Calculated properties

Ba3Al4O9 (space group P-1) by DFT-r2SCAN (remark: without LO-TO splitting) => highest phonon wavenumber at q = 0 (without LO–TO splitting) 869 1/cm
Ti3Pt (space group Pm-3n), +3% shear strain between [001] and [110] by DFT-PBEsol (remark: without LO-TO splitting) => highest phonon wavenumber at q = 0 (without LO–TO splitting) 313 1/cm
GaNbO4 (space group C2/m), +4.5% equibiaxial strain in (010) by PET-MAD-S 1.6 (machine-learned potential) (remark: without LO-TO splitting) => highest phonon wavenumber at q = 0 (without LO–TO splitting) 842 1/cm
Cs2Ge2O3 (space group R-3m) by GAM (remark: without LO-TO splitting) => highest phonon wavenumber at q = 0 (without LO–TO splitting) 551 1/cm
GaO (space group Imm2), -1% strain applied along the [010] axis by DFT-r2SCAN (remark: without LO-TO splitting) => highest phonon wavenumber at q = 0 (without LO–TO splitting) 644 1/cm
CsBeAs (space group P63/mmc) by DFT-r2SCAN (remark: without LO-TO splitting) => highest phonon wavenumber at q = 0 (without LO–TO splitting) 513 1/cm
LaRuGe2 (space group R-3m) by DFT-PBEsol (remark: without LO-TO splitting) => highest phonon wavenumber at q = 0 (without LO–TO splitting) 227 1/cm
Hf2S3Se (space group Pm) by r²SCAN+rVV10 (remark: without LO-TO splitting) => highest phonon wavenumber at q = 0 (without LO–TO splitting) 325 1/cm